DFT results

Calculations on LaBiAl2O6 (lanthanum bismuth aluminum oxide) [#121] with vdW-DF-cx yield a cell volume V of 217.8 Å³ and a number of formula units Z of 2.